DFT results

Sr3Zn2Bi4 in No. 12
functional: r2SCAN+rVV10, harmonic
max. phonon freq. (r2SCAN): 150 cm-1
r²SCAN-calculated S_vib at 298 K: 435.6 J/(mol K)
largest imaginary phonon frequency (r2SCAN, given as negative, 0 if none): 0 cm-1
square root of the one-axis MSD of zinc atoms at 0 K from vdW-corrected r²SCAN: 0.0526 Å
r2SCAN Zn-projected mean phonon frequency ⟨ω⟩: 111 cm-1
average force constant of the Zn atoms from the r2SCAN meta-GGA: 51 N/m

Er3GaTe2 in No. 71
functional: r2SCAN+rVV10, harmonic
max. phonon freq. (r2SCAN): 192 cm-1
r²SCAN-calculated S_vib at 298 K: 255.6 J/(mol K)
largest imaginary phonon frequency (r2SCAN, given as negative, 0 if none): 0 cm-1
r2SCAN rms vibrational amplitude of Te per Cartesian direction at 0 K: 0.0359 Å
r2SCAN Te-projected mean phonon frequency ⟨ω⟩: 118 cm-1
average force constant of the Te atoms from the r2SCAN meta-GGA: 114 N/m

Cu3GaTe4 in Pmn21
functional: r2SCAN+rVV10, harmonic
max. phonon freq. (r2SCAN): 204 cm-1
r²SCAN-calculated S_vib at 298 K: 321.6 J/(mol K)
largest imaginary phonon frequency (r2SCAN, given as negative, 0 if none): 0 cm-1
r2SCAN rms vibrational amplitude of Te per Cartesian direction at 0 K: 0.0398 Å
r2SCAN Te-projected mean phonon frequency ⟨ω⟩: 116 cm-1
average force constant of the Te atoms from the r2SCAN meta-GGA: 127 N/m

Sc5SiTe4 in I4/m
functional: r2SCAN+rVV10, harmonic
max. phonon freq. (r2SCAN): 381 cm-1
r²SCAN-calculated S_vib at 298 K: 351 J/(mol K)
largest imaginary phonon frequency (r2SCAN, given as negative, 0 if none): 0 cm-1
r2SCAN rms vibrational amplitude of Te per Cartesian direction at 0 K: 0.0375 Å
r2SCAN Te-projected mean phonon frequency ⟨ω⟩: 111 cm-1
average force constant of the Te atoms from the r2SCAN meta-GGA: 108 N/m

Y5BiTe4 in No. 71
functional: r2SCAN+rVV10, harmonic
max. phonon freq. (r2SCAN): 174 cm-1
r²SCAN-calculated S_vib at 298 K: 436 J/(mol K)
largest imaginary phonon frequency (r2SCAN, given as negative, 0 if none): 0 cm-1
r2SCAN Te-projected mean phonon frequency ⟨ω⟩: 113 cm-1
average force constant of the Te atoms from the r2SCAN meta-GGA: 111 N/m

TmScRh2Te2 in P21/m
functional: r2SCAN+rVV10, harmonic
max. phonon freq. (r2SCAN): 227 cm-1
r²SCAN-calculated S_vib at 298 K: 239.4 J/(mol K)
largest imaginary phonon frequency (r2SCAN, given as negative, 0 if none): 0 cm-1
r2SCAN rms vibrational amplitude of Te per Cartesian direction at 0 K: 0.0359 Å
r2SCAN Te-projected mean phonon frequency ⟨ω⟩: 137 cm-1
average force constant of the Te atoms from the r2SCAN meta-GGA: 169 N/m

MgZnSe2 in Pmn21
functional: r2SCAN+rVV10, harmonic
max. phonon freq. (r2SCAN): 331 cm-1
r²SCAN-calculated S_vib at 298 K: 136.8 J/(mol K)
largest imaginary phonon frequency (r2SCAN, given as negative, 0 if none): 0 cm-1
square root of the one-axis MSD of zinc atoms at 0 K from vdW-corrected r²SCAN: 0.04929 Å
r2SCAN Zn-projected mean phonon frequency ⟨ω⟩: 144 cm-1
average force constant of the Zn atoms from the r2SCAN meta-GGA: 97 N/m

chalcopyrite AgGaTe2
functional: r2SCAN+rVV10, harmonic
max. phonon freq. (r2SCAN): 217 cm-1
r²SCAN-calculated S_vib at 298 K: 178.0 J/(mol K)
largest imaginary phonon frequency (r2SCAN, given as negative, 0 if none): 0 cm-1
r2SCAN rms vibrational amplitude of Te per Cartesian direction at 0 K: 0.0416 Å
r2SCAN Te-projected mean phonon frequency ⟨ω⟩: 113 cm-1
average force constant of the Te atoms from the r2SCAN meta-GGA: 120 N/m
lab value: standard entropy = 186.8 J/(mol K) (298 K, EMF)

BeSnSb2 in No. 122
functional: r2SCAN+rVV10, harmonic
max. phonon freq. (r2SCAN): 495 cm-1
r²SCAN-calculated S_vib at 298 K: 136.0 J/(mol K)
largest imaginary phonon frequency (r2SCAN, given as negative, 0 if none): 0 cm-1
r2SCAN rms vibrational amplitude of Sn per Cartesian direction at 0 K: 0.039 Å
r2SCAN Sn-projected mean phonon frequency ⟨ω⟩: 131 cm-1
average force constant of the Sn atoms from the r2SCAN meta-GGA: 146 N/m

Cd2Sn2SbAs3 in No. 5
functional: r2SCAN+rVV10, harmonic
max. phonon freq. (r2SCAN): 227 cm-1
r²SCAN-calculated S_vib at 298 K: 327.2 J/(mol K)
largest imaginary phonon frequency (r2SCAN, given as negative, 0 if none): 0 cm-1
r2SCAN Sb-projected mean phonon frequency ⟨ω⟩: 124 cm-1
average force constant of the Sb atoms from the r2SCAN meta-GGA: 135 N/m

ilmenite-type CuVO3 in No. 148
functional: r2SCAN+rVV10, harmonic
max. phonon freq. (r2SCAN): 735 cm-1
r²SCAN-calculated S_vib at 298 K: 96.0 J/(mol K)
largest imaginary phonon frequency (r2SCAN, given as negative, 0 if none): 0 cm-1
volumetric CV at 298 K from vdW-corrected r²SCAN harmonic phonons: 3.249 MJ/(m³·K)

Al5Sb3Te3 in No. 25
functional: r2SCAN+rVV10, harmonic
max. phonon freq. (r2SCAN): 367 cm-1
r²SCAN-calculated S_vib at 298 K: 382 J/(mol K)
largest imaginary phonon frequency (r2SCAN, given as negative, 0 if none): 0 cm-1
r2SCAN rms vibrational amplitude of Sb per Cartesian direction at 0 K: 0.0396 Å
r2SCAN Sb-projected mean phonon frequency ⟨ω⟩: 122 cm-1
average force constant of the Sb atoms from the r2SCAN meta-GGA: 153 N/m

GaAl2Sb3 in No. 9
functional: r2SCAN+rVV10, harmonic
max. phonon freq. (r2SCAN): 333 cm-1
r²SCAN-calculated S_vib at 298 K: 204.6 J/(mol K)
largest imaginary phonon frequency (r2SCAN, given as negative, 0 if none): 0 cm-1
r2SCAN rms vibrational amplitude of Sb per Cartesian direction at 0 K: 0.039 Å
r2SCAN Sb-projected mean phonon frequency ⟨ω⟩: 124 cm-1
average force constant of the Sb atoms from the r2SCAN meta-GGA: 150 N/m

Ba3Zn2As4 in No. 12
functional: r2SCAN+rVV10, harmonic
max. phonon freq. (r2SCAN): 244 cm-1
r²SCAN-calculated S_vib at 298 K: 373.5 J/(mol K)
largest imaginary phonon frequency (r2SCAN, given as negative, 0 if none): 0 cm-1
square root of the one-axis MSD of zinc atoms at 0 K from vdW-corrected r²SCAN: 0.0485 Å
r2SCAN Zn-projected mean phonon frequency ⟨ω⟩: 127 cm-1
average force constant of the Zn atoms from the r2SCAN meta-GGA: 69 N/m

shcherbinaite (V2O5)
functional: r2SCAN+rVV10, harmonic
max. phonon freq. (r2SCAN): 1106 cm-1
r²SCAN-calculated S_vib at 298 K: 124.6 J/(mol K)
largest imaginary phonon frequency (r2SCAN, given as negative, 0 if none): 0 cm-1
volumetric CV at 298 K from vdW-corrected r²SCAN harmonic phonons: 2.380 MJ/(m³·K)
lab value: standard entropy = 130.55 J/(mol K) (298.15 K, low-temperature calorimetry)

Ni3GaTe2 in No. 194
functional: r2SCAN+rVV10, harmonic
max. phonon freq. (r2SCAN): 332 cm-1
r²SCAN-calculated S_vib at 298 K: 210.6 J/(mol K)
largest imaginary phonon frequency from dispersion-corrected r2SCAN (given as negative, 0 if none): 0 cm-1

RbPt2Te3 in No. 166
functional: r2SCAN+rVV10, harmonic
max. phonon freq. (r2SCAN): 188 cm-1
r²SCAN-calculated S_vib at 298 K: 261.6 J/(mol K)
largest imaginary phonon frequency (r2SCAN, given as negative, 0 if none): 0 cm-1
r2SCAN rms vibrational amplitude of Te per Cartesian direction at 0 K: 0.038 Å
r2SCAN Te-projected mean phonon frequency ⟨ω⟩: 130 cm-1
average force constant of the Te atoms from the r2SCAN meta-GGA: 144 N/m

La2SbI2 in No. 164
functional: r2SCAN+rVV10, harmonic
max. phonon freq. (r2SCAN): 166 cm-1
r²SCAN-calculated S_vib at 298 K: 238.0 J/(mol K)
largest imaginary phonon frequency from dispersion-corrected r2SCAN (given as negative, 0 if none): 0 cm-1

AgIn3Sb2Te2 in No. 115
functional: r2SCAN+rVV10, harmonic
max. phonon freq. (r2SCAN): 190 cm-1
r²SCAN-calculated S_vib at 298 K: 366.4 J/(mol K)
largest imaginary phonon frequency (r2SCAN, given as negative, 0 if none): 0 cm-1
r2SCAN rms vibrational amplitude of Te per Cartesian direction at 0 K: 0.0431 Å
r2SCAN Te-projected mean phonon frequency ⟨ω⟩: 106 cm-1
average force constant of the Te atoms from the r2SCAN meta-GGA: 103 N/m

Mg3CdTe4 in No. 115
functional: r2SCAN+rVV10, harmonic
max. phonon freq. (r2SCAN): 288 cm-1
r²SCAN-calculated S_vib at 298 K: 321.6 J/(mol K)
largest imaginary phonon frequency (r2SCAN, given as negative, 0 if none): 0 cm-1
r2SCAN rms vibrational amplitude of Te per Cartesian direction at 0 K: 0.044 Å
r2SCAN Te-projected mean phonon frequency ⟨ω⟩: 97 cm-1
average force constant of the Te atoms from the r2SCAN meta-GGA: 97 N/m

Ac3Zn2Si4 in No. 12
functional: r2SCAN+rVV10, harmonic
max. phonon freq. (r2SCAN): 386 cm-1
r²SCAN-calculated S_vib at 298 K: 306.0 J/(mol K)
largest imaginary phonon frequency (r2SCAN, given as negative, 0 if none): 0 cm-1
square root of the one-axis MSD of zinc atoms at 0 K from vdW-corrected r²SCAN: 0.0451 Å
r2SCAN Zn-projected mean phonon frequency ⟨ω⟩: 149 cm-1
average force constant of the Zn atoms from the r2SCAN meta-GGA: 102 N/m

Tb5GeTe4 in No. 87
functional: r2SCAN+rVV10, harmonic
max. phonon freq. (r2SCAN): 202 cm-1
r²SCAN-calculated S_vib at 298 K: 435 J/(mol K)
largest imaginary phonon frequency (r2SCAN, given as negative, 0 if none): 0 cm-1
r2SCAN rms vibrational amplitude of Te per Cartesian direction at 0 K: 0.0367 Å
r2SCAN Te-projected mean phonon frequency ⟨ω⟩: 117 cm-1
average force constant of the Te atoms from the r2SCAN meta-GGA: 114 N/m

CdGaSbTe in No. 160
functional: r2SCAN+rVV10, harmonic
max. phonon freq. (r2SCAN): 219 cm-1
r²SCAN-calculated S_vib at 298 K: 171.2 J/(mol K)
largest imaginary phonon frequency (r2SCAN, given as negative, 0 if none): 0 cm-1
r2SCAN rms vibrational amplitude of Te per Cartesian direction at 0 K: 0.0417 Å
r2SCAN Te-projected mean phonon frequency ⟨ω⟩: 113 cm-1
average force constant of the Te atoms from the r2SCAN meta-GGA: 118 N/m

Ag4CuI5 in C2/m
functional: r2SCAN+rVV10, harmonic
max. phonon freq. (r2SCAN): 149 cm-1
r²SCAN-calculated S_vib at 298 K: 533 J/(mol K)
largest imaginary phonon frequency (r2SCAN, given as negative, 0 if none): 0 cm-1
r2SCAN rms vibrational amplitude of Ag per Cartesian direction at 0 K: 0.0558 Å
r2SCAN Ag-projected mean phonon frequency ⟨ω⟩: 71 cm-1
average force constant of the Ag atoms from the r2SCAN meta-GGA: 40 N/m

Tb5ZnTe4 in I4/m
functional: r2SCAN+rVV10, harmonic
max. phonon freq. (r2SCAN): 174 cm-1
r²SCAN-calculated S_vib at 298 K: 436 J/(mol K)
largest imaginary phonon frequency (r2SCAN, given as negative, 0 if none): 0 cm-1
r2SCAN rms vibrational amplitude of Te per Cartesian direction at 0 K: 0.0366 Å
r2SCAN Te-projected mean phonon frequency ⟨ω⟩: 117 cm-1
average force constant of the Te atoms from the r2SCAN meta-GGA: 113 N/m

Na2PtTe2 in No. 36
functional: r2SCAN+rVV10, harmonic
max. phonon freq. (r2SCAN): 216 cm-1
r²SCAN-calculated S_vib at 298 K: 214.0 J/(mol K)
largest imaginary phonon frequency (r2SCAN, given as negative, 0 if none): 0 cm-1
r2SCAN rms vibrational amplitude of Te per Cartesian direction at 0 K: 0.0413 Å
r2SCAN Te-projected mean phonon frequency ⟨ω⟩: 111 cm-1
average force constant of the Te atoms from the r2SCAN meta-GGA: 112 N/m